Simulation summary

Co4Au5 (I4/mmm) | SevenNet-0 (machine-learned potential) | volume of the unit cell (Z = 2) 276.3 Å³
V5PtC2 (Immm) | r2SCAN+rVV10 | unit-cell volume (Z = 2) 181.5 Å³
Ca5Au2Sn (I4/mcm, #140) | r²SCAN | unit-cell volume 932.5 Å³ | number of atoms in the cell 32
MgFeInO4 (P2/m, #10) | r2SCAN+U | unit cell volume (14 atoms) 165.2 Å³
NaLiS (P4/nmm) | HSE06 | unit cell volume (Z = 2) 104.7 Å³
VZrCN (R-3m, #166) | r²SCAN | cell volume V (hexagonal axes, 24 atoms) 255.2 Å³
Ba2NbTiO6 (P4/mmm) | PBEsol | volume of the conventional unit cell 130.4 Å³ | number of formula units Z 1
Ti3VSi8 (Amm2, #38) | SevenNet-0 (machine-learned potential) | unit cell volume (Z = 2) 335.6 Å³
Re3Co (P6_3/mmc, #194) | PET-OMat-S (machine-learned potential) | unit cell volume 110.7 Å³ | number of atoms in the cell 8
LiAgIn2S4 (I-4) | r²SCAN | unit-cell volume (Z = 2) 379.8 Å³ | volume per atom 23.74 Å³
CuCdSCl (P2/m, #10) | r2SCAN+rVV10 | unit cell volume 167.4 Å³ | number of atoms in the cell 8
Hf2Ru (P4/mmm, #123) | PET-OMat-S (machine-learned potential) | volume of the unit cell (6 atoms) 112.2 Å³
InAu2Bi (Cm, #8) | SevenNet-l3i5 (machine-learned potential) | unit-cell volume 200.4 Å³ | number of formula units Z 2 | volume per atom 25.05 Å³
RbAuThS3 (Cmcm) | r2SCAN+rVV10 | cell volume V (24 atoms) 636.5 Å³
Sc2FeAl4Ge2 (I4/mmm, #139) | PBEsol | unit cell volume (Z = 2) 300.8 Å³ | volume per atom 16.71 Å³
AuCuSn8 (C222, #21) | PBEsol | conventional cell volume 480.1 Å³ | number of formula units Z 2